DFT results

| formula | symmetry | method | bulk modulus B0 [GPa] |
|---|---|---|---|
| rhombohedral Co₂Ba₃O₈ | R3̄m | r²SCAN+U | 78 |
| rhombohedral LaCsTe₂ | R3m | DFT (PBEsol) | 26 |
| tetragonal LiRbS | P4/nmm | r2SCAN meta-GGA | 27 |
| La4NSe2S | P2/m | r²SCAN+rVV10 | 86 |